post-perovskite Fe2O3, -2.4% biaxial strain in the (001) plane / rigid-ion Morse (force field) / strain energy 16.55 meV atom⁻¹ / mean in-plane stress σ∥ (positive = tensile) -12.66 GPa
Mo, +1.6% biaxial strain in the (111) plane, other dimensions held / PET-OMAD-S (machine-learned potential) / strain energy 13.37 meV atom⁻¹ / mean in-plane stress σ∥ (positive = tensile) 8.441 GPa
In2Al5As6Sb in R3m, No. 160, -2.25% biaxial strain in the (0001) plane, other dimensions held / GGA-PBEsol / strain energy 11.70 meV atom⁻¹ / mean in-plane stress σ∥ (positive = tensile) -3.560 GPa
MgCdPt2In2 in P-4m2, No. 115, -2% biaxial strain in the (001) plane / HSE (remark: doubtful) / strain energy 1.142 meV atom⁻¹
Ti3Pt in Pm-3n, No. 223, +2% biaxial strain in the (111) plane / PET-OMAD-S (machine-learned potential) / strain energy 10.05 meV atom⁻¹ / mean in-plane stress σ∥ (positive = tensile) 5.226 GPa
Cs2PbCl2At2 in I4/mmm, No. 139, +2% uniaxial strain along [110] / BEEF-vdW / strain energy 1.175 meV atom⁻¹ / stress along the uniaxial loading direction (positive for tension) 0.395 GPa
CsRbTeF6 in P3, No. 143, -1% biaxial strain in the (0001) plane / vdW-DF3-opt1 (remark: doubtful: it relaxed to a cell whose proportions differ from the given one's by over 8%) / strain energy 0.222 meV atom⁻¹ / mean in-plane stress σ∥ (positive = tensile) -0.271 GPa
Cd3Zn2Te5 in Cm, No. 8, -0.8% biaxial strain in the (100) plane / GGA-PBEsol / strain energy 1.018 meV atom⁻¹ / mean in-plane stress σ∥ (positive = tensile) -0.589 GPa
Al2GaB2P5 in Cm, No. 8, +3% uniaxial strain along [010] / PET-OMAD-S (machine-learned potential) / strain energy 6.815 meV atom⁻¹ / stress along the uniaxial loading direction (positive for tension) 4.392 GPa
tetragonal GeO2, +1% uniaxial strain along [110] / r²SCAN / strain energy 1.278 meV atom⁻¹ / stress along the uniaxial loading direction (positive for tension) 4.361 GPa
hexagonal ZnTe in P6_3mc, No. 186, +1.2% shear strain between [11-20] and [0001] / AM05 / strain energy 0.208 meV atom⁻¹ / shearing stress (τ) 0.194 GPa
RuPtP in F-43m, No. 216, +0.5% biaxial strain in the (110) plane / PET-OMAD-S (machine-learned potential) / strain energy 0.704 meV atom⁻¹ / mean in-plane stress σ∥ (positive = tensile) 1.556 GPa